First-principles data

| crystal | symmetry | theory | result |
|---|---|---|---|
| orthorhombic Ti5Ir | Cmmm | PBEsol+DMFT | Sommerfeld coefficient 26.400 mJ/(mol K²) |
| HfNiSi2 | P21/m | PBEsol+DMFT | Sommerfeld coefficient 1.660 mJ/(mol K²) |
| tetragonal Ag2ZnGa | P4/mmm | DFT-r2SCAN | ΔE_hull 74 meV per atom; cohesive energy (E_coh) 2.47 eV per atom; density of states at the Fermi level 0.23 per eV per atom; unrenormalized Sommerfeld coefficient γ0 2.16 mJ/(mol K²); mass density 8.99 g/cm^3 |
| orthorhombic chromium tetraboride (CrB4) | Immm | PBEsol+DMFT | Sommerfeld coefficient 1.300 mJ/(mol K²) |
| orthorhombic V9Mn4Ru11 | Cmmm | DFT-r2SCAN | ΔE_hull 5 meV per atom; cohesive energy (E_coh) 5.50 eV per atom; density of states at the Fermi level 0.51 per eV per atom; unrenormalized Sommerfeld coefficient γ0 29.0 mJ/(mol K²); mass density 9.14 g/cm^3 |
| Sc3PdSe | Cmcm | DFT-r2SCAN | ΔE_hull 84 meV per atom; cohesive energy (E_coh) 4.79 eV per atom; density of states at the Fermi level 0.59 per eV per atom; unrenormalized Sommerfeld coefficient γ0 6.95 mJ/(mol K²); mass density 5.00 g/cm^3 |
| monoclinic Co2Ni3Ir | C2/m | DFT-r2SCAN | ΔE_hull 55 meV per atom; cohesive energy (E_coh) 5.06 eV per atom; density of states at the Fermi level 0.96 per eV per atom; unrenormalized Sommerfeld coefficient γ0 13.50 mJ/(mol K²); mass density 11.82 g/cm^3; formation energy with SOC 0.029 eV per atom |
| Y4SnSbN | Cmcm | r2SCAN+rVV10 | ΔE_hull 82 meV per atom; cohesive energy (E_coh) 5.32 eV per atom; density of states at the Fermi level 0.43 per eV per atom; unrenormalized Sommerfeld coefficient γ0 7.14 mJ/(mol K²); mass density 5.88 g/cm^3; formation energy with SOC -1.255 eV per atom |